DFT results

compound; symmetry; method; remark; result
Pd₃TiLa₂Sb₄; P4̄m2; r2SCAN; -; "elastic constant C11 111 GPa; elastic constant C12 78.2 GPa; elastic constant C13 88.2 GPa; elastic constant C33 125 GPa; elastic constant C44 33.7 GPa; elastic constant C66 39.6 GPa"
C₁₅H₁₃MnNO₅; P1̄; r2SCAN+rVV10; -; "elastic constant C44 21.3 GPa; elastic constant C55 9.0 GPa; elastic constant C66 7.2 GPa; elastic constant C14 -1.2 GPa; elastic constant C15 0.5 GPa; elastic constant C16 -0.4 GPa"
PbLuCuSe3; Cmcm; r2SCAN; elastically unstable; "elastic constant C44 -2.8 GPa; elastic constant C55 29.4 GPa; elastic constant C66 38.7 GPa"
HfTiIrPd; F-43m; r2SCAN; elastically unstable; "elastic constant C11 176 GPa; elastic constant C12 199 GPa; elastic constant C44 42.8 GPa"
Al₃Ga₃Sc₂; Pmmm; r2SCAN; -; "elastic constant C44 66.9 GPa; elastic constant C55 62.0 GPa; elastic constant C66 63.1 GPa"
NiCu12Zn3; P4/mmm; r2SCAN; -; "elastic constant C11 191 GPa; elastic constant C12 138 GPa; elastic constant C13 138 GPa; elastic constant C33 190 GPa; elastic constant C44 86.0 GPa; elastic constant C66 91.4 GPa"
La₂SiP₄; P2₁/m; r2SCAN; -; elastic constant C46 -3.5 GPa
Ti2VO3(PO4); P1; r2SCAN+U; -; "elastic constant C44 61.8 GPa; elastic constant C55 62.8 GPa; elastic constant C66 71.3 GPa; elastic constant C14 -1.8 GPa; elastic constant C15 8.9 GPa; elastic constant C16 6.6 GPa"
SnHgCu₂Te₂S₂; C2; r2SCAN+rVV10; -; "elastic constant C44 28.8 GPa; elastic constant C55 20.0 GPa; elastic constant C66 31.8 GPa; elastic constant C15 -8.0 GPa; elastic constant C25 1.7 GPa; elastic constant C35 7.5 GPa"
AgAuS; P21/m; r2SCAN+rVV10; -; "elastic constant C44 38.8 GPa; elastic constant C55 9.4 GPa; elastic constant C66 4.0 GPa; elastic constant C15 0.5 GPa; elastic constant C25 -4.8 GPa; elastic constant C35 14.5 GPa"
Ta₃HfN₆; P2₁/m; r2SCAN; -; elastic constant C46 5.1 GPa
PtNiTa; Ama2; r2SCAN; -; "elastic constant C44 89.8 GPa; elastic constant C55 93.3 GPa; elastic constant C66 30.7 GPa"
Ta₅TiC₆; C2/m; r2SCAN; -; "elastic constant C44 257 GPa; elastic constant C55 259 GPa; elastic constant C66 224 GPa; elastic constant C15 -44.0 GPa; elastic constant C25 41.9 GPa; elastic constant C35 1.3 GPa"
FeRhAl2; P4/mmm; r2SCAN; -; "elastic constant C11 326 GPa; elastic constant C12 75.4 GPa; elastic constant C13 111 GPa; elastic constant C33 235 GPa; elastic constant C44 98.4 GPa; elastic constant C66 114 GPa"
Mn2Zn6Ge; C2/m; r2SCAN; -; "elastic constant C44 55.0 GPa; elastic constant C55 54.8 GPa; elastic constant C66 51.9 GPa; elastic constant C15 1.3 GPa; elastic constant C25 -0.6 GPa; elastic constant C35 2.5 GPa"
Sc3AuGa5; P-62m; r2SCAN; -; "elastic constant C11 172 GPa; elastic constant C12 59.2 GPa; elastic constant C13 71.2 GPa; elastic constant C33 172 GPa; elastic constant C44 83.0 GPa"